DFT results

r²SCAN run on La16FePd31B32C16 (I-42m, No. 121) finished: unit cell volume (Z = 2) = 2575 Å³